1. Pd$_2$Co$_3$Pt$_2$Ni in I-4m2: HSE12 magnetic moment 1.2 μB/atom
2. TiNbO$_4$ in I4$_1$md: PBEsol+U highest polar longitudinal optical phonon frequency 793 cm⁻¹
3. Na$_3$Pu$_2$ZrS$_6$ in C2/m: r²SCAN unscreened plasma frequency 0.71 eV, root-mean-square Fermi velocity 1.19 ×10⁵ m/s, figure of merit ρ$_{0λ}$ 133 ×10⁻¹⁶ Ω m², ω$_p$,min 0.42 eV, largest principal value of ω$_p$ 0.88 eV, ρ × λ (best axis) 81.3 ×10⁻¹⁶ Ω m²
4. MgPt$_6$Ag in Fm-3m: SG4 longitudinal wave speed c$_L$ in a polycrystal 4.318 km s⁻¹, S-wave velocity of the polycrystalline material 2.084 km s⁻¹, θ$_D$ from elastic constants 282.2 K